{"formula": "K6Yb3P5S20", "sg": "C2/c", "xc": "r2SCAN+rVV10", "unit cell volume (Z = 8) [Å³]": 7510}
{"formula": "D019 MoCo3", "sg": "P63/mmc", "xc": "EAM (force field)", "volume of the conventional unit cell (8 atoms) [Å³]": 97.70, "volume per atom [Å³]": 12.21}
{"formula": "Sc4Rh3Pd6Ni3", "sg": "P-6m2", "xc": "PBE", "unit cell volume [Å³]": 242.7, "number of atoms in the cell": 16}
{"formula": "KPt2In2", "sg": "I4/mmm", "xc": "r2SCAN+rVV10", "cell volume V (10 atoms) [Å³]": 262.4}
{"formula": "MgCo3Zn2", "sg": "P4/mmm", "xc": "r²SCAN", "cell volume V [Å³]": 79.56, "number of atoms in the cell": 6, "volume per atom [Å³]": 13.26}
{"formula": "Ta5Nb5Si6", "sg": "Cm", "xc": "r²SCAN", "conventional cell volume [Å³]": 509.1, "number of formula units Z": 2}
{"formula": "C12H14N4O6Cd", "sg": "P-1", "xc": "r2SCAN+D3(BJ)", "cell volume V [Å³]": 355.6, "number of formula units Z": 1}
{"formula": "CsTlSe", "sg": "C2/m", "xc": "r2SCAN+rVV10", "unit-cell volume [Å³]": 443.5, "number of formula units Z": 4}
{"formula": "HfTa2Nb2N5", "sg": "I4mm", "xc": "PBEsol", "conventional cell volume (20 atoms) [Å³]": 214.1, "volume per atom [Å³]": 10.70}
{"formula": "Au2CdSiSe4", "sg": "Pmn2_1", "xc": "PBEsol", "volume of the unit cell [Å³]": 390.8, "number of formula units Z": 2, "volume per atom [Å³]": 24.42}
{"formula": "Pt2Rh3Au4", "sg": "Fmm2", "xc": "r²SCAN", "unit cell volume (36 atoms) [Å³]": 569.7, "volume per atom [Å³]": 15.82}
{"formula": "Bi8FeSb3S16Br4", "sg": "P-1", "xc": "r2SCAN+rVV10", "conventional cell volume [Å³]": 772.5, "number of atoms in the cell": 32}
{"formula": "Cd5SSe2Te2", "sg": "I4mm", "xc": "PBEsol", "conventional cell volume [Å³]": 479.6, "number of atoms in the cell": 20, "volume per atom [Å³]": 23.98}
{"formula": "wurtzite AlAs", "sg": "P63mc", "xc": "r²SCAN", "unit cell volume [Å³]": 91.50, "number of formula units Z": 2}
{"formula": "RbLiH2BrCl3", "sg": "P1", "xc": "PBEsol", "cell volume V (Z = 1) [Å³]": 187.5}
{"formula": "Z-phase TaCrN", "xc": "HISS", "unit cell volume (Z = 2) [Å³]": 64.76}
{"formula": "HfZnP2", "sg": "P3m1", "xc": "HSE06", "cell volume V [Å³]": 78.80, "number of atoms in the cell": 4}
{"formula": "Sr2Pb4(OH)2S5", "sg": "R-3m", "xc": "r2SCAN+rVV10", "cell volume (hexagonal axes) [Å³]": 982.3, "number of atoms in the cell": 45}
{"formula": "Ca3MgS4", "sg": "Pm-3m", "xc": "r2SCAN+rVV10", "cell volume (Z = 1) [Å³]": 172.8}
{"formula": "Sr2Ca2AsS2Cl", "sg": "Imm2", "xc": "r²SCAN", "unit cell volume (Z = 2) [Å³]": 427.8}
{"formula": "Tl3CuI4", "sg": "I-43m", "xc": "r2SCAN+rVV10", "unit-cell volume (16 atoms) [Å³]": 557.0, "volume per atom [Å³]": 34.81}
{"formula": "SnAg", "sg": "P6_3/mmc", "xc": "r²SCAN", "unit-cell volume (4 atoms) [Å³]": 92.53}
{"formula": "19H-SiC", "sg": "P3m1", "xc": "Vashishta (force field)", "unit cell volume [Å³]": 391.5, "number of atoms in the cell": 38, "volume per atom [Å³]": 10.30}
{"formula": "B5N3P2", "sg": "Imm2", "xc": "PBEsol+SOC", "cell volume [Å³]": 158.5, "number of formula units Z": 2}